First-principles data

formula & space group & method & result \\
\hline
Hg2Zr3C2 & R-3m & r2SCAN meta-GGA & conventional cell volume (hexagonal axes, 21 atoms) 362.7 Å³ \\
FeSi-type CrGe & - & DFT (PBE) & conventional cell volume 109.8 Å³; number of formula units Z 4 \\
rock-salt MgS & - & DFT (PBEsol) & conventional cell volume 139.0 Å³; number of atoms in the cell 8 \\
Ag3AsO4 & P-43n & r2SCAN meta-GGA & conventional cell volume (Z = 2) 231.4 Å³ \\
Sn2Pb & Fm-3m & DFT (PBEsol) & conventional cell volume (12 atoms) 393.0 Å³ \\
InAg2ZnLa4 & R-3m & BEEF-vdW & conventional cell volume (hexagonal axes) 700.7 Å³; number of formula units Z 3 \\
AlSi5Mo2Ru4 & I4/mmm & PET-OMAD-S (machine-learned potential) & conventional cell volume 308.1 Å³; number of formula units Z 2; volume per atom 12.84 Å³ \\
WMoO6 & P4/nmm & DFT (PBEsol) & conventional cell volume 223.0 Å³; number of atoms in the cell 16 \\